Calculated properties

## ordered Mg0.5Cd0.5Se in R3m, Dy substituting for Cd
r2SCAN+rVV10 with HSE06 band edges results
remark: 4f levels left out
(+/0) charge transition level above the VBM: 2.27 eV
(+/0) charge transition level below the CBM: 0.04 eV

## NaHgBi in F-43m
HSE06 hybrid DFT results
calculated E_gap: 0.00 eV

## Pcca BiGaO3(001) on F-43m AlP(110)
r2SCAN+rVV10 with HSE06 band edges results
valence band step from AlP to BiGaO3: -1.42 eV
conduction band step from AlP to BiGaO3: -0.742 eV

## Mg5VO6 in C2/m, (131) surface
r2SCAN+U results
surface ionization energy: 2.40 eV

## CaTaNbIr2 in I-4m2
r2SCAN meta-GGA results
ρ × λ (worst axis): 19.3 ×10⁻¹⁶ Ω m²

## hexagonal AuSn (10-10) grown on hexagonal SrPd5 (10-10), lattice match 2
r2SCAN+rVV10 results
separation work: 2.95 J m-2
minimum distance across the interface d_min: 2.53 Å
contact potential difference Φ(AuSn) − Φ(SrPd5): -0.923 eV

## Ni2IrCu in Cmmm
r2SCAN meta-GGA results
ε′(633 nm): -15
imaginary part of the dielectric function at 633 nm: 24

## LaNiSn3 in Pmn21
r2SCAN meta-GGA results
Ni–Sn nearest-neighbor distance: 2.50 Å
La–Ni nearest-neighbor distance: 3.16 Å

## Ir2ZnSi in Fm-3m
r2SCAN meta-GGA results
cell volume per atom: 13.1 Å³ per atom

## Sc6CrSb2 in P-62m
r2SCAN meta-GGA results
cell volume per atom: 23.0 Å³ per atom

## Tl2CaP4O12 in I-4
r2SCAN meta-GGA results
average Bader volume per Tl atom: 27.1 Å3
average Bader volume per Ca atom: 12.2 Å3
average Bader volume per P atom: 3.0 Å3
average Bader volume per O atom: 15.9 Å3

## LiHgPuO5 in C2/c
r2SCAN meta-GGA results
Pu-site μ_spin magnitude (incl. SOC): 0.95 μ_B

## non-crystalline nickel-zirconium-titanium-phosphorus (34 at.% Ni, 25 at.% Zr, 24 at.% Ti and 17 at.% P)
r2SCAN meta-GGA results
remark: a learned potential made the glass
volumetric mass density: 6.46 g cm⁻³

## Hf3Co6B3Si2Ge in Fmm2
PET-OMat-S (machine-learned potential) results
cell volume per atom: 11.9 Å³ per atom

## monolayer GaSe on Os(10-10)
r2SCAN+rVV10 results
unrelaxed work of adhesion: 1.157 J m-2
interface distance d: 2.421 Å
contact work function: 5.128 eV
sheet-induced vacuum level shift: -0.837 eV

## C7H5Br2NO2 in P-1
HSE06+D3(BJ) results
calculated minimum direct energy gap: 3.843 eV
reciprocal of the direction-averaged inverse hole effective mass: 2.925 m_e

## HfZr2S5Te in P1, +1% biaxial strain in the (001) plane
optPBE-vdW results
reciprocal of the direction-averaged inverse hole effective mass: 0.384 m_e

## double perovskite Ba2ZnMoO6
r2SCAN meta-GGA results
position of the highest-frequency peak in the oxygen NQR spectrum: 0.553 MHz

## Nb4VO12 in P1
r2SCAN+U results
linear pressure coefficient of Eg: -15.1 meV/GPa
calculated derivative of the band gap with respect to ln V: 1.34 eV
logarithmic volume derivative of the magnetic moment: 0.28
K: 88.2 GPa

## NiAsO2 in P1
r2SCAN+U shifted to the HSE06 gap results
calculated excess of the optical onset over the energy gap: 0.31 eV
absorption threshold for vertical transitions at α = 10 μm⁻¹: 2.19 eV
589 nm absorption coefficient due to k-conserving transitions: 0.00 per μm
ideal PCE at 0.5 μm absorber thickness (direct transitions only): 16.0 %

## HgFe2Cl8 in C2/m
r2SCAN+U+rVV10 results
me* at 27° from [10−1]: 23 m_e
electron effective mass along the b axis: 36 m_e
me* at 12° from [101]: 40 m_e

## Sc3Rh4Cu in R-3m, (10-10) surface, 6.4 Å film
HSE06 hybrid DFT results
calculated E_gap: 0.00 eV

## PNO in I212121
r2SCAN+D4 results
lowest q = 0 optical phonon frequency ν_opt (minus sign if imaginary): 235.3 cm⁻¹
mean high-frequency relative permittivity: 3.070
long-wavelength index of refraction (isotropic average): 1.752

## YScTe2 in R-3m
r2SCAN, for the best-conducting or the mean polarisation results
remark: above a zero of ε1 at 2.19 eV that is too damped to count
energy of the first plasmon for the polarisation of highest conductivity or averaged over polarisations: 16.15 eV